DFT results

InAl3P4 (P-43m); r2SCAN meta-GGA; 1D RMS atomic displacement (Al, 0 K): 5.1 pm; 1D RMS atomic displacement (Al, 300 K): 8.5 pm; 1D RMS atomic displacement (P, 0 K): 4.8 pm; 1D RMS atomic displacement (P, 300 K): 8.2 pm; 1D RMS atomic displacement (In, 0 K): 3.9 pm; 1D RMS atomic displacement (In, 300 K): 8.9 pm
Ag2GaAlO4 (P-3m1); r2SCAN meta-GGA; 1D RMS atomic displacement (O, 0 K): 5.0 pm; 1D RMS atomic displacement (O, 300 K): 7.2 pm; 1D RMS atomic displacement (Al, 0 K): 4.3 pm; 1D RMS atomic displacement (Al, 300 K): 6.6 pm; 1D RMS atomic displacement (Ga, 0 K): 3.5 pm; 1D RMS atomic displacement (Ga, 300 K): 6.6 pm